Computed values

Task: estimate the r²SCAN, from the Fermi surface result for LaCuPO [P4/nmm].
Answer: direction-averaged plasma frequency 3.41 eV

Task: estimate the r²SCAN, from the Fermi surface result for FeVP [Pnma].
Answer: direction-averaged plasma frequency 0.72 eV

Task: estimate the r²SCAN+rVV10, from the Fermi surface result for Rh₃YB₂ [P6/mmm].
Answer: direction-averaged plasma frequency 4.96 eV

Q: What does r²SCAN+rVV10, from the Fermi surface give for MoTcTe2 [Pm]?
A: The direction-averaged plasma frequency is 1.57 eV.

Task: estimate the r²SCAN, from the Fermi surface result for Nb4NiGe [P4/mcc].
Answer: direction-averaged plasma frequency 2.51 eV

Task: estimate the r²SCAN+rVV10, from the Fermi surface result for Ni₄Nb₅P₄ [I4/m].
Answer: direction-averaged plasma frequency 2.42 eV

Q: What does r²SCAN, from the Fermi surface give for InMo6S8 [R-3]?
A: The direction-averaged plasma frequency is 1.62 eV.

Q: What does r²SCAN, from the Fermi surface give for YGe₃ [Cmcm]?
A: The direction-averaged plasma frequency is 5.18 eV.

Task: estimate the r²SCAN, from the Fermi surface result for TiP-type HfAs.
Answer: direction-averaged plasma frequency 3.05 eV

Task: estimate the r²SCAN, from the Fermi surface result for Ga₁₀Co [P4/mmm].
Answer: direction-averaged plasma frequency 7.13 eV

Q: What does r²SCAN, from the Fermi surface give for Al₂CuTi [P4/mmm]?
A: The direction-averaged plasma frequency is 4.62 eV.

Q: What does r²SCAN, from the Fermi surface give for InPt₂La₂ [P4/mbm]?
A: The direction-averaged plasma frequency is 3.76 eV.